First-principles data

Crystal  Symmetry  Functional  Result
α-BiF$_{3}$  -  SevenNet-l3i5 (machine-learned potential)  unit cell volume (16 atoms) 191.3 Å³
GaAlP2  P-4m2  GGA-PBEsol  unit-cell volume 81.15 Å³; number of formula units Z 1
L10 PdPt  P4/mmm  GGA-PBE  unit cell volume 30.78 Å³; number of formula units Z 1; volume per atom 15.39 Å³
MnTbSi  #62  r²SCAN  unit cell volume 230.8 Å³; number of atoms in the cell 12
CsNO$_{3}$  #59  SevenNet-l3i5 (machine-learned potential)  volume of the conventional unit cell (10 atoms) 191.2 Å³; volume per atom 19.12 Å³
Ba2TaO3N  Cmcm  r²SCAN  volume of the conventional unit cell 456.1 Å³; number of atoms in the cell 28
SnAlSc$_{2}$C  #123  r²SCAN  volume of the conventional unit cell 85.30 Å³; number of atoms in the cell 5
Ti$_{2}$LaKO$_{6}$  #123  GGA-PBE  unit cell volume (Z = 1) 121.8 Å³
GaIn$_{2}$P$_{3}$  #71  GGA-PBEsol  conventional cell volume 228.9 Å³; number of formula units Z 2
mitrofanovite Pt3Te4  R-3m  vdW-DF-cx  conventional cell volume (hexagonal axes, Z = 3) 489.3 Å³; volume per atom 23.30 Å³
zinc-blende ZnS  -  PET-OMat-S+D3(BJ) (machine-learned potential)  conventional cell volume (8 atoms) 155.7 Å³; volume per atom 19.46 Å³
K$_{3}$BAs$_{2}$  #15  PET-MAD-S 1.6 (machine-learned potential)  unit cell volume (Z = 4) 743.7 Å³
BiCu$_{2}$LaBa$_{2}$O$_{7}$  #25  MACE-MPA-0 (machine-learned potential)  cell volume (13 atoms) 203.8 Å³
ZrHf$_{5}$O$_{3}$  #146  HSE  volume of the conventional unit cell (hexagonal axes, Z = 3) 416.7 Å³
alpha-Si$_{3}$N$_{4}$  #159  GGA-PBEsol  unit cell volume (28 atoms) 294.6 Å³; volume per atom 10.52 Å³
Al$_{2}$TlCP  #99  DFT-LDA  unit-cell volume (Z = 1) 94.15 Å³
Au$_{2}$W  #63  EAM (force field)  conventional cell volume (12 atoms) 211.8 Å³; volume per atom 17.65 Å³
Ta$_{3}$CrV$_{2}$C$_{6}$  #12  GGA-PBEsol  cell volume V (Z = 2) 236.5 Å³; volume per atom 9.855 Å³
GaZnFe$_{6}$  #10  DFT-LDA  cell volume V 90.38 Å³; number of formula units Z 1
Pb$_{2}$BO$_{3}$Br  #150  r²SCAN+rVV10  unit cell volume 142.2 Å³; number of atoms in the cell 7
Ba4AgHgGeSb  P4/mmm  r²SCAN  volume of the conventional unit cell 282.3 Å³; number of atoms in the cell 8
TiSeS  #74  GGA-PBEsol  unit-cell volume (24 atoms) 474.9 Å³; volume per atom 19.79 Å³
Na3Sc2SbTe6  C2/m  r²SCAN+rVV10  unit cell volume 705.1 Å³; number of atoms in the cell 24; volume per atom 29.38 Å³
TcKRb$_{2}$O$_{4}$  #82  r²SCAN  conventional cell volume (Z = 2) 321.6 Å³